crystal & space group & theory & mean atomic volume [A^3/atom] \\
\hline
Mo$_{2}$TaCN$_{2}$ & P$\bar{6}$m2, No. 187 & r2SCAN & 10.4 \\